Computed values

| Crystal | Space group | Theory | Result |
|---|---|---|---|
| CsTh2S6 | Imm2 | r2SCAN+rVV10 | unit cell volume (18 atoms) 487.6 Å³ |
| Y4BSeS2 | I-4m2 | r2SCAN meta-GGA | conventional cell volume 345.9 Å³; number of atoms in the cell 16 |
| rock-salt TaC | Fm-3m | LAK | conventional cell volume 90.70 Å³; number of formula units Z 4 |
| ZnHgMgSe3 | Imm2 | r2SCAN meta-GGA | volume of the conventional unit cell (12 atoms) 312.8 Å³ |